Simulation summary

[PET-OMat-S (machine-learned potential)] TaNiAs in P63/mmc: ΔE_f = -0.2 eV/atom
[r²SCAN] monoclinic Zn3BiI3 in Pm: ΔE_f = -0.5 eV/atom
[r²SCAN] tetragonal ordered MgS0.2Te0.8 in I-4m2: ΔE_f = -1.1 eV/atom
[r²SCAN] tetragonal PdAu2O4 in P4/ncc: ΔE_f = -0.3 eV/atom
[SevenNet-l3i5 (machine-learned potential)] Ca5Ir3S4O8 in Amm2: ΔE_f = -1.5 eV/atom
[r²SCAN] La4Co2Rh in I-42d: ΔE_f = -0.1 eV/atom
[PET-OMat-S (machine-learned potential)] monoclinic IrPt2PdSi4 in Pm: ΔE_f = -0.7 eV/atom
[MACE-MPA-0 (machine-learned potential)] orthorhombic HfTi2Fe3Rh3Ga3 in Imm2: ΔE_f = -0.6 eV/atom
[r²SCAN] orthorhombic Sc6MgFe2 in Immm: ΔE_f = 0.0 eV/atom
[PET-MAD-S 1.6 (machine-learned potential)] tetragonal TaTi2AlB in P4/mmm: ΔE_f = -0.4 eV/atom
[r2SCAN+D3(BJ)] 1T-Sc2CCl2 in P-3m1: ΔE_f = -1.9 eV/atom
[r²SCAN] monoclinic Sc2Au6In in C2/m: ΔE_f = -0.6 eV/atom